DFT results

## Cs4Sn3I12 [Im-3m]
r²SCAN+rVV10 results
cell volume V (Z = 2): 1708 Å³

## TaNbMo2C2 [P3m1]
MACE-MPA-0 (machine-learned potential) results
cell volume V: 78.19 Å³
number of atoms in the cell: 6
volume per atom: 13.03 Å³

## cubic perovskite cesium cadmium tribromide
PBE+D3 results
cell volume V: 173.3 Å³
number of formula units Z: 1

## Sc2MnSiN4 [P-6m2]
PBEsol results
cell volume V: 91.00 Å³
number of formula units Z: 1
volume per atom: 11.37 Å³

## TiPdIn [P63/mmc]
r2SCAN results
cell volume V (6 atoms): 103.4 Å³
volume per atom: 17.24 Å³

## TlAgHgF6 [P42nm]
r2SCAN results
cell volume V: 299.0 Å³
number of atoms in the cell: 18

## In3Sb2 [P-3m1]
LDA results
cell volume V (5 atoms): 145.9 Å³

## Cu2MoRu [P4/mmm]
r2SCAN results
cell volume V: 52.46 Å³
number of formula units Z: 1